revTPSS predicts that LaRu4P12 [Im-3] has a unit-cell volume (34 atoms) of 520.5 Å³ and a volume per atom of 15.31 Å³.
r2SCAN gives Fe2ThGeC [P4mm] a unit-cell volume of 83.80 Å³, a number of atoms in the cell of 5 and a volume per atom of 16.76 Å³.
PBEsol predicts that trigonal Te has a unit-cell volume (3 atoms) of 95.13 Å³ and a volume per atom of 31.71 Å³.
r2SCAN gives CuLi2K3F8 [P-3m1] a unit-cell volume (Z = 1) of 196.1 Å³.